DFT results

Formula & Symmetry & Method & Bulk modulus [GPa] \\
\hline
NiPt3Ag2 & P-3m1 & r2SCAN & 188 \\
MgCdAl4O8 & F-43m & PBEsol & 188 \\
A15 V3Pd & Pm-3n & SevenNet-l3i5 (machine-learned potential) & 188 \\
TaNbS4 & Pm & r2SCAN+rVV10 & 52 \\
La3AuC & C2/m & r2SCAN & 49 \\
La2Co2Si & C2/c & r2SCAN & 77 \\
La2YMg2 & R-3m & r2SCAN & 34 \\
CaMnCuC & P4/nmm & r2SCAN & 89 \\
Y3Cu4Ge2 & P-62m & r2SCAN & 95 \\
Nb4ZnC2S & P-6m2 & r2SCAN & 178 \\
HoB2C2 & P4/mbm & r2SCAN & 191 \\
K2Fe2O(BO3)2 & P321 & r2SCAN+U+rVV10 & 51 \\
ZnV2O4 & P1 & r2SCAN+U & 188 \\
HfRuIBr5 & Cm & rVV10 & 18 \\
TiGe6NbMoF24 & P-1 & r2SCAN+U+rVV10 & 17 \\
Fe4NiGa2 & R-3m & r2SCAN & 160 \\